Simulation summary

NiPd$_2$Zn$_3$ (P4/mmm) was studied in SevenNet-0 (machine-learned potential) (remark: doubtful: it relaxed to a cell whose proportions differ from the given one's by over 8%), where its volume of the unit cell equals 82.69 Å³ and its number of formula units Z equals 1.
Within GGA-PBEsol, Mg$_2$La (Fd$\bar{3}$m) is found to have a unit cell volume (Z = 8) of 653.7 Å³ and a volume per atom of 27.24 Å³.
Y$_2$ZrC$_2$ (P$\bar{3}$m1) was studied in r2SCAN+rVV10, where its volume of the conventional unit cell equals 92.80 Å³, its number of formula units Z equals 1 and its volume per atom equals 18.56 Å³.
Within PET-MAD-S 1.6 (machine-learned potential), RbNaZnF$_6$ (P312) is found to have a unit cell volume (9 atoms) of 158.6 Å³.
Within MACE-MPA-0 (machine-learned potential), CoRh$_3$Sn$_8$ (P422) is found to have a cell volume of 237.1 Å³ and a number of formula units Z of 1.
Within r2SCAN+rVV10, Tl$_2$AgNpCl$_8$ (P2/m) is found to have a volume of the conventional unit cell of 360.4 Å³ and a number of atoms in the cell of 12.
La$_3$RhZn$_2$ (P4/mmm) was studied in r²SCAN, where its unit cell volume (6 atoms) equals 151.7 Å³.
Within HSE03, Hf4CuC2S (P-6m2) is found to have a cell volume V of 122.6 Å³ and a number of atoms in the cell of 8.
Rb$_2$LuScS$_4$ (P$\bar{3}$m1) was studied in r2SCAN+D3(BJ), where its unit cell volume equals 197.9 Å³, its number of atoms in the cell equals 8 and its volume per atom equals 24.74 Å³.
Within PET-MAD-S 1.6 (machine-learned potential), Ba$_2$CdAuZn$_4$ (Pm) is found to have a cell volume V of 194.8 Å³ and a number of atoms in the cell of 8.
Within GGA-PBEsol, Cs$_2$Pb$_2$Cl$_3$I$_3$ (P$\bar{4}$m2) is found to have a cell volume of 425.5 Å³ and a number of formula units Z of 1.
Si2C3 (C2/m) was studied in GGA-PBEsol, where its volume of the unit cell (20 atoms) equals 196.9 Å³.
Within r²SCAN, CuSc2SbO6 (R3) is found to have a unit cell volume (hexagonal axes, Z = 3) of 359.1 Å³ and a volume per atom of 11.97 Å³.
Within MACE-MPA-0 (machine-learned potential), MoPt2-type VPt2 (Immm) is found to have a unit cell volume (Z = 2) of 88.18 Å³.
Within AM05, rock-salt SnS (Fm$\bar{3}$m) is found to have a unit cell volume of 189.6 Å³ and a number of atoms in the cell of 8.
VZn15 (P-6m2) was studied in r²SCAN, where its unit-cell volume equals 227.4 Å³, its number of formula units Z equals 1 and its volume per atom equals 14.21 Å³.
Within GGA-PBEsol, CsCaCl3 (P4/mbm) is found to have a unit cell volume (10 atoms) of 306.0 Å³ and a volume per atom of 30.60 Å³.
Within r²SCAN, Cr$_2$FeCo$_3$Ga$_2$C$_2$ (Fmmm) is found to have a conventional cell volume (40 atoms) of 435.9 Å³.
tetragonal perovskite SrRuO$_3$ (I4/mcm) was studied in PET-OMat-S (machine-learned potential), where its cell volume equals 248.3 Å³ and its number of formula units Z equals 4.
Within PET-MAD-S 1.6 (machine-learned potential), ordered CsLiSe$_{0.75}$S$_{0.25}$ (Cm) is found to have a conventional cell volume (24 atoms) of 912.7 Å³ and a volume per atom of 38.03 Å³.
PbGe$_3$SSe$_3$ (R3m) was studied in GGA-PBE, where its conventional cell volume (hexagonal axes, 24 atoms) equals 584.0 Å³.
Mg$_8$TiSn$_7$N$_{16}$ (P1) was studied in r²SCAN, where its cell volume V equals 440.0 Å³ and its number of formula units Z equals 1.
bismuthinite (Bi$_2$S$_3$) was studied in r2SCAN+rVV10, where its unit cell volume equals 499.8 Å³ and its number of formula units Z equals 4.
TlYS2 (R-3m) was studied in GGA-PBEsol, where its volume of the unit cell (hexagonal axes, 12 atoms) equals 299.4 Å³.